First-principles data

DFT-r2SCAN run on BaGe₄In₂Ir₄ in No. 121 finished: ab-plane effective electron mass = 0.59 m_0, electron effective mass along the c axis = 5.8 m_0
r2SCAN+rVV10 run on K₃LuP₂ in No. 72 finished: electron effective mass along the c axis = 0.37 m_0, effective electron mass in the a direction = 0.43 m_0, electron mass parallel to the b-axis = 0.48 m_0
r2SCAN+rVV10 run on Cl₇In₂Mg₂Rb in No. 12 finished: effective electron mass in the a direction = 0.44 m_0, electron mass parallel to the b-axis = 1.3 m_0
r2SCAN+U+rVV10 run on Br₆CrKSr in No. 163 finished: ab-plane effective electron mass = 21 m_0, electron effective mass along the c axis = 18 m_0
r2SCAN+rVV10 run on C₄H₁₂N₁₈O₄Zn in No. 14 finished: electron effective mass along the c axis = 4.7 m_0, electron mass parallel to the b-axis = 12 m_0
r2SCAN+rVV10 run on Cl₅PaTl in No. 15 finished: effective mass of electrons at an angle of 2° to the crystallographic c axis = 11 m_0
r2SCAN+U run on NaMgCrF6 in P-31c finished: ab-plane effective electron mass = 29 m_0
r2SCAN+rVV10 run on C₃H₁₄AgClN₆OS₃ in No. 2 finished: m_e* (14° from [100]) = 2.4 m_0, electron mass 11° off the ab-plane normal = 4.7 m_0, effective mass of electrons at an angle of 14° to [110] = 7.4 m_0